Simulation summary

HSE06 run on beta-aluminum titanate finished: calculated bandgap = 4.84 eV
r²SCAN + spin-orbit coupling run on Rb2SnAs2 in Ibam, n-type carriers finished: Seebeck coefficient S at T = 300 K and doping concentration 1e+18 cm⁻³ = -401 μV K⁻¹, Seebeck coefficient S at T = 300 K and doping concentration 1e+19 cm⁻³ = -253 μV K⁻¹, Seebeck coefficient S at T = 300 K and doping concentration 1e+20 cm⁻³ = -194 μV K⁻¹, Seebeck coefficient S at T = 300 K and doping concentration 1e+21 cm⁻³ = -92 μV K⁻¹
r2SCAN run on NbV4CrAu2 in P-4m2, (001) surface finished: γ_surf = 2.21 J m⁻²
HSE06 run on tetragonal silicon disulfide in I-42d, substitutional N impurity at the S site (NS) finished: (+/0) CTL above the VBM = 0.03 eV, (+/0) CTL below the CBM = 4.17 eV, (0/−) CTL above the VBM = 0.98 eV, (0/−) CTL below the CBM = 3.22 eV
r²SCAN+rVV10 with HSE06 band edges run on zincblende mercury sulfide, substitutional Cl impurity at the S site (ClS) finished: (+/0) CTL above the VBM = 0.39 eV, (+/0) CTL below the CBM = 0.00 eV
r2SCAN run on Ag4CdGe2S7 in Cc (remark: signs depend on the cell's orientation) finished: EO coefficient r42 = 1.74 pm/V, EO coefficient r23 = 1.61 pm/V, EO coefficient r53 = -1.40 pm/V, EO coefficient r31 = -0.59 pm/V
r²SCAN+rVV10 run on Cu2HgGeTeSe3 in Cm (remark: without LO-TO splitting) finished: highest Γ-point phonon frequency = 259 1/cm
r2SCAN run on CaRhPt2B in P4/mmm finished: D(E_F) = 0.095 per eV per atom
r²SCAN + spin-orbit coupling run on Ba2Sr2Sb2S in I4/mmm finished: valence-band spin splitting Δ_v = 0.00 meV, valence-band spin-splitting constant = 0.00 eV Å, energy separation of the spin-split conduction bands = 0.00 meV, spin-splitting coefficient α_CB = 0.00 eV Å
r2SCAN run on gadolinium fluoride sulfate in Pnma finished: principal EFG component V_zz at the Gd site = -13.3 ×10²¹ V/m², η_Q(Gd) = 0.11, magnitude of C_Q(Gd) = 409 MHz, highest pure quadrupole resonance frequency of gadolinium = 205 MHz, principal EFG component V_zz at the S site = 1.85 ×10²¹ V/m², η_Q(S) = 0.73
r2SCAN run on Pd4AuAl in C2/m finished: principal EFG component V_zz at the Al site = -0.75 ×10²¹ V/m², η_Q(Al) = 0.98, magnitude of C_Q(Al) = 2.66 MHz, highest pure quadrupole resonance frequency of aluminum = 0.706 MHz
r2SCAN run on titanite-type CaGe2O5 in C2/c, -1% uniaxial strain along [010] finished: wavenumber of the lowest-lying optical phonon at the Brillouin zone centre (negative if imaginary) = 84.14 1/cm, mean high-frequency relative permittivity = 3.527, long-wavelength refractive index n_∞ averaged over polarisation directions = 1.878
r2SCAN run on glassy Zr80N20 (remark: a learned potential made the glass; this method failed its lab check) finished: κ_e + κ_L at 100 K = 1.68 W/mK, κ_e + κ_L at 150 K = 2.37 W/mK, κ_e + κ_L at 200 K = 3.03 W/mK, κ_e + κ_L at 250 K = 3.68 W/mK, κ_e + κ_L at 400 K = 5.65 W/mK, κ_e + κ_L at 500 K = 6.99 W/mK
r²SCAN shifted to the HSE06 gap run on CuS3Br in Pmna finished: calculated excess of the optical onset over the energy gap = 0.25 eV, photon energy hν at the 10 per micron onset of direct absorption = 3.11 eV, direct absorption coefficient at 589 nm = 0.00 per μm, photovoltaic efficiency limit of a 0.5 μm film from direct optical transitions = 6.8 %
Boltzmann equation in the hybrid HSE06 run on ScHO in P21/c finished: ratio of coherences' conductivity κ_C to total lattice thermal conductivity at 300 K (Boltzmann equation, HSE06) = 1.14 %, κ_L anisotropy (max/min) at 300 K from the HSE06 phonon BTE = 2.08, lattice contribution to the thermal conductivity at 300 K, minimized over direction (Boltzmann equation, HSE06 hybrid functional) = 18.07 W/mK, mean relative phonon linewidth at 300 K (BTE, HSE06) = 1.04 %, orientation-averaged phonon thermal conductivity at 300 K calculated with the HSE06 hybrid functional = 28.2 W/mK
HSE06 run on BaSrNbO4 in I4mm finished: magnitude of the largest Nb magnetic moment within atomic spheres = 0.27 μ_B